DFT-HSE06 run on Ag1 O2 Rb1 (Pmmm) finished: calculated lowest direct bandgap = 2.78 eV
DFT-PBE run on Ba2 Mn3 O8 (C2/m) finished: largest atomic magnetic moment = 2.39 Bohr magnetons, μ_0M_s = 0.00 T, energy change from FM to the most stable non-FM ordering = -50 meV per magnetic atom
DFT-PBE run on Pd1 Pt1 Si1 (I-4m2) finished: a-axis length = 4.054 Å, cell length c = 5.731 Å
SevenNet-0+D3(BJ) (machine-learned potential) run on tolbachite (CuCl₂), freestanding sheet, 3L finished: cleavage energy = 0.2 J/m2
DFT-r2SCAN run on Na2HgO2 (I4/mmm), -3% biaxial strain in the (001) plane (remark: doubtful) finished: harmonic average of the effective mass of holes over crystal directions = 1.885 m0
DFT-PBEsol run on As1 Rh4 (Cmmm), compare: mixture finished: DFT energy gap at the PBEsol level = 0.00 eV
DFT-r2SCAN run on Eu1 H6 Re1 Sc1 (F-43m) finished: density = 7.23 g/cc, energy relative to the most stable decomposition products = 13 meV/atom, E_coh per atom = 3.61 eV atom⁻¹, DOS at the Fermi level = 0.16 per eV per atom
DFT-r2SCAN run on As1 Mo1 Si1 (P4/nmm) finished: G = 90 GPa, E = 228 GPa